Simulation summary

## hafnium zirconium selenide (HfZr3Se8) (#215)
DFT-PBEsol results
cell volume: 277.8 Å³
number of formula units Z: 1

## vanadium nitride (V8N) (#136)
HISS results
volume of the unit cell: 215.8 Å³
number of formula units Z: 2

## cubic inverse perovskite Ca3GeO
MS2 results
conventional cell volume: 105.2 Å³
number of atoms in the cell: 5
volume per atom: 21.04 Å³

## ordered Hf0.5Ti0.5O2 (#115)
DFT-PBE results
volume of the conventional unit cell: 64.55 Å³
number of atoms in the cell: 6

## indium gallium antimonide (InGaSb2) (#31)
r2SCAN+D3(BJ)-ATM results
volume of the unit cell: 251.7 Å³
number of formula units Z: 2

## Sc4Ni3Ru intermetallic (#123)
DFT-r2SCAN results
cell volume V (Z = 1): 126.2 Å³

## cobalt zirconium silicide (Co2ZrSi2) (#139)
DFT-PBEsol results
unit cell volume (10 atoms): 131.5 Å³

## chalcopyrite CuInTe2
RPBE results
unit cell volume (Z = 4): 535.7 Å³